First-principles data

## NaBiTc2O6 in #26
r2SCAN results
unit cell volume (20 atoms): 237.2 Å³

## HgIn2Se4 in C2
PBEsol results
unit cell volume (Z = 2): 395.8 Å³

## Ba2ZrNbO6 in #147
r2SCAN results
unit cell volume: 606.8 Å³
number of atoms in the cell: 40

## Rh3Sn in P63/mmc
r2SCAN results
unit cell volume: 121.0 Å³
number of formula units Z: 2

## MgYRhCu in #216
LDA results
unit cell volume (16 atoms): 270.5 Å³
volume per atom: 16.90 Å³

## WHfS2Se2 in #156
r²SCAN+rVV10 results
unit cell volume: 130.2 Å³
number of formula units Z: 1

## Th2N2S in #139
SevenNet-0+D3(BJ) (machine-learned potential) results
unit cell volume: 195.4 Å³
number of atoms in the cell: 10

## Cu2C in #225
MS2 results
unit cell volume (Z = 4): 119.9 Å³

## TiHf2Nb3C3 in #146
HSE06 results
unit cell volume (hexagonal axes, 27 atoms): 390.7 Å³

## IrTiCu6 in #123
PBEsol results
unit cell volume: 99.00 Å³
number of atoms in the cell: 8

## MgNi3Sc4 in #229
BEEF-vdW results
unit cell volume (Z = 2): 277.6 Å³
volume per atom: 17.35 Å³

## Tl3NbO4 in Imm2
HSE06 results
unit cell volume (Z = 2): 361.3 Å³